r2SCAN+rVV10 run on cadmium selenide [R3m] finished: mean Cd on-site force constant = 89 N/m, mean Se on-site force constant = 118 N/m
r2SCAN+U run on Co2O5P [I4_1/amd] finished: mean Co on-site force constant = 214 N/m, mean P on-site force constant = 940 N/m, mean O on-site force constant = 296 N/m